Compound; Space group; Method; Remark; Result
Zr4Co7Sn4; I-42m; r2SCAN; the magnetic order is undecided; magnetic moment 6.67 μB per formula unit
AgAuBr4; Ibam; r2SCAN+rVV10; -; magnetic moment 0.00 μB/formula unit
iron osmium silicide (FeOsSi2); Fm-3m, No. 225; r2SCAN; -; total spin moment 0.00 μB per formula unit
rubidium aluminum hydride (RbAlH2); Cmcm, No. 63; HSE06; -; M_tot 0.00 μB per formula unit
yttrium tin selenide (Y3SnSe2); P-3m1, No. 164; r2SCAN; -; magnetic moment per formula unit 0.00 μB
CoRu3Si4; Pm; PBE; another spin order may be lower; net moment 0.52 μB/formula unit
Ba2Cu; Pnma; r2SCAN+rVV10; -; magnetic moment 0.00 μB/formula unit
Mg2CoN2; Cmme; r2SCAN+rVV10; -; magnetic moment per formula unit 0.00 μB
Ba2Pd intermetallic; Pnma, No. 62; r2SCAN; -; magnetic moment per formula unit 0.00 μB
strontium zinc telluride (SrZn4Te5); P213, No. 198; r2SCAN+rVV10; -; magnetic moment 0.00 μB per formula unit
defect chalcopyrite cadmium selenogallate; I-4, No. 82; r2SCAN+D4; -; net moment per formula unit 0.00 μB
CaAl4ON4; R3m, No. 160; r2SCAN; -; magnetic moment per formula unit 0.00 μB